Q: What does r²SCAN give for Pt7Ga (space group No. 225)?
A: The rigidity modulus is 57.8 GPa, the Young modulus is 161 GPa, the Poisson's ratio is 0.39, the ρ is 19.7 g/cm^3, the bulk modulus B is 255 GPa and the universal elastic anisotropy index is 0.12.

Q: What does r2SCAN with spin–orbit coupling give for K4ThMo4O16 (space group No. 88)?
A: The valence-band spin-splitting energy is 0.00 meV, the spin-splitting coefficient α_VB is 0.00 eV Å, the spin splitting of the conduction band is 0.00 meV and the conduction-band spin-splitting constant α is 0.00 eV Å.

Q: What does r2SCAN with spin–orbit coupling give for La2BiH3 (space group No. 12)?
A: The valence-band spin-splitting energy is 0.00 meV, the spin-splitting coefficient α_VB is 0.00 eV Å, the spin splitting of the conduction band is 0.00 meV and the conduction-band spin-splitting constant α is 0.00 eV Å.

Task: estimate the r2SCAN+D3(BJ)+SOC result for ZrICl (space group No. 2) (remark: doubtful: it includes the strain energy of another functional's geometry).
Answer: formation energy -1.61 eV atom⁻¹

Q: What does r2SCAN+rVV10 give for CsCaScBr6 (space group No. 149)?
A: The energy separation between the two highest valence bands is 0.00 eV.

Task: estimate the SevenNet-l3i5 (machine-learned potential) result for AlHfPtPd (space group F-43m).
Answer: lowest optical phonon frequency at Γ (imaginary shown as negative) 20.37 cm⁻¹

Task: estimate the r2SCAN+rVV10 result for the 121Sb Mössbauer spectrum of RbSb3Se5 (space group P21/c).
Answer: site-averaged isomer shift δ_IS (rel. to InSb) -4.70 mm/s

Q: What does r²SCAN give for a (110)-oriented surface of chalcopyrite-type LiPN2 (N termination above LiP)?
A: The outward displacement of the outermost N atoms relative to the slab centre is 0.09 angstrom.

Task: estimate the HSE result for interstitial Au in amorphous ZrO2 (remark: this method missed its lab check; a learned potential made the glass).
Answer: site-to-site standard deviation of the vertical transition level (-1 → 0) relative to the valence band maximum 0.27 eV

Q: What does r²SCAN give for huntite-type yttrium gallium borate (space group No. 155) (300 K)?
A: The single-grain lattice thermal conductivity κ_l (a axis, 100 nm grain) is 3.7 W/m·K, the lattice thermal conductivity κ_L of an individual 100 nm crystallite along the b axis is 3.7 W/m·K and the lattice thermal conductivity κ_L of an individual 100 nm crystallite along the c axis is 4.9 W/m·K.

Q: What does r²SCAN give for Ag8InGa2 (space group No. 12)?
A: The ⟨V_Bader⟩(Ag) is 17.8 Å^3, the ⟨V_Bader⟩(In) is 18.2 Å^3 and the ⟨V_Bader⟩(Ga) is 15.7 Å^3.

Q: What does r²SCAN give for TiNbNi2Si4 (space group No. 99)?
A: The resistivity–mean free path product along the worst axis is 28.0 ×10⁻¹⁶ Ω m² and the current spin polarisation P is 10 %.

Q: What does r²SCAN give for Ca2Pt3AuAl4 (space group No. 115)?
A: The 400–700 nm absorption cross section per volume of a sphere in water in the small-particle limit is 29 μm²/μm³ and the 700–1350 nm absorption cross section per volume of a sphere in water in the small-particle limit is 3.4 μm²/μm³.

Q: What does MACE-MPA-0 (machine-learned potential) give for InGa3Sb3As (space group No. 25) ([100] axis strained uniaxially by +0.75%)?
A: The ΔE vs. the undeformed cell is 0.310 meV per atom and the axial stress under uniaxial loading (tensile positive) is 0.441 GPa.

Q: What does r2SCAN+rVV10 give for As2OS2 (space group No. 2)?
A: The ⟨V_Bader⟩(As) is 17.8 Å^3, the ⟨V_Bader⟩(O) is 12.9 Å^3 and the ⟨V_Bader⟩(S) is 25.9 Å^3.

Task: estimate the r2SCAN+U result for MgTi2VO6 (space group No. 146).
Answer: formation energy -3.06 eV atom⁻¹